Calculated properties

Calculations on rhombohedral AlTa3N6 (space group R-3, #148) with DFT (r2SCAN) yield a magnetic moment per formula unit of 0.00 μB.
With DFT (r2SCAN), we obtain for tetragonal Cu4Ga3IrTe8 (space group P-4, #81) a magnetic moment per formula unit of 0.00 μB.
Calculations on tetragonal RuFe2Pt (space group P4/mmm, #123) with DFT-PBEsol (remark: not the ground state) yield a magnetic moment per formula unit of 7.25 μB.
With DFT (r2SCAN), we obtain for Y5Si3 (space group I4/mcm) a magnetic moment per formula unit of 2.90 μB.
Calculations on cubic MgCr5Te8 (space group F-43m, #216) with hybrid DFT (HSE06) (remark: another spin order may be lower) yield a magnetic moment per formula unit of 16.00 μB.
Calculations on tetragonal Y3Fe2Zn (space group P4/mmm, #123) with DFT (r2SCAN) (remark: doubtful: it relaxed to a cell whose proportions differ from the given one's by over 8%; another spin order may be lower) yield a magnetic moment per formula unit of 3.60 μB.
With DFT (r2SCAN), we obtain for rhombohedral Ce2PdZnO6 (space group R-3, #148) (remark: another spin order may be lower) a magnetic moment per formula unit of 2.0 μB.
Calculations on tetragonal VRh4Al5 (space group P4/mmm, #123) with DFT (r2SCAN) yield a magnetic moment per formula unit of 0.00 μB.
With DFT (r2SCAN), we obtain for rhombohedral Ba2AmSbO6 (space group R-3, #148) a magnetic moment per formula unit of 6.0 μB.
With r2SCAN+U, we obtain for spinel CdCr2O4 (space group Fd-3m) a magnetic moment per formula unit of 6.00 μB.
With r2SCAN-L, we obtain for D022 VPt3 (space group I4/mmm, #139) (remark: other calculations of this phase find no net moment) a magnetic moment per formula unit of 0.86 μB.
With DFT (r2SCAN), we obtain for tetragonal InReO5 (space group I-4, #82) a magnetic moment per formula unit of 0.00 μB.
With DFT (r2SCAN), we obtain for orthorhombic La(CN2)F (space group Cmcm, #63) a magnetic moment per formula unit of 0.00 μB.
Calculations on triclinic NiVOF5 (space group P1, #1) with r2SCAN+U+rVV10 yield a magnetic moment per formula unit of 0.00 μB.
Calculations on tongbaite (Cr3C2) with OFR2 yield a magnetic moment per formula unit of 0.00 μB.
Calculations on trigonal Cr2BiTe6 (space group P-31m, #162) with DFT (LDA) (remark: another spin order may be lower) yield a magnetic moment per formula unit of 4.29 μB.
With hybrid DFT (HSE06), we obtain for rhombohedral SbNi2GaO6 (space group R3, #146) a magnetic moment per formula unit of 0.00 μB.
Calculations on γ′-Ni3Al (space group Pm-3m, #221) with DFT (r2SCAN) yield a magnetic moment per formula unit of 0.88 μB.
With r2SCAN+rVV10, we obtain for triclinic Na2RuIrO6 (space group P-1, #2) a magnetic moment per formula unit of 0.00 μB.
With r2SCAN+rVV10, we obtain for hexagonal TiNb4Se8 (space group P63/mmc, #194) (remark: the magnetic order is undecided) a magnetic moment per formula unit of 0.00 μB.
With AM05, we obtain for cubic Au2CoSn (space group F-43m, #216) (remark: another spin order may be lower) a magnetic moment per formula unit of 1.34 μB.
Calculations on CaMn3O4 (space group P21212) with DFT (r2SCAN) yield a magnetic moment per formula unit of 0.00 μB.
Calculations on Hg3Mn3Se4Te2 (space group P3m1) with r2SCAN+rVV10 (remark: not the ground state) yield a magnetic moment per formula unit of 14.97 μB.
Calculations on rhombohedral Li2Ge2Te3 (space group R-3m, #166) with r2SCAN+rVV10 yield a magnetic moment per formula unit of 0.00 μB.